First-principles data

Formula	Symmetry	Case	Method	Remark	Result
ScZr12In3	P4/mmm, #123	-	DFT-r2SCAN	-	compression modulus 94 GPa
SnTa4O11	P2/c	-	DFT-HSE06	-	computed energy band gap 3.1 eV
TiSi2 on BAs(001)	-	-	r²SCAN with HSE06 band edges	this method failed a lab check: a barrier's change between two contacts on one III–V crystal; this method failed a lab check: a barrier's change between two nitrides or other such compounds on Si or Ge	n-type Schottky barrier 1.27 eV; p-type Schottky barrier 0.49 eV
V2Co2GaSb	I-42d, #122	at 600 K	DFT-r2SCAN	-	κph 7.5 W/mK; isotope-pure lattice thermal conductivity (LTC) 7.5 W/mK; lattice thermal conductivity κL for 100 nm grains 5.1 W/mK; thermal diffusivity of the lattice 2.8 mm²/s; CV 2.72 MJ/(m³ K); heat-capacity-weighted anharmonic phonon linewidth as a percentage of frequency 1.3
praseodymium oxybromide	P4/nmm, #129	at 300 K	r²SCAN+rVV10	-	frequency at 50% cumulative lattice thermal conductivity 74 1/cm; frequency at 90% cumulative lattice thermal conductivity 374 1/cm
C7H8O2Se	P-1	-	DFT-PBEsol	doubtful: it includes the strain energy of another functional's geometry	enthalpy of formation -0.2 eV/atom
C10H10Cl6CoN2	P-1, #2	-	r²SCAN+rVV10	-	average Bader volume of N 13.2 Å3; average Bader volume of H 4.9 Å3; average Bader volume of Co 12.4 Å3; average Bader volume of C 9.9 Å3; average Bader volume of Cl 32.2 Å3
HfRu4Ge2	P4_2/mnm, #136	-	DFT-r2SCAN	-	elastic shear modulus 69.2 GPa; Young's modulus 189 GPa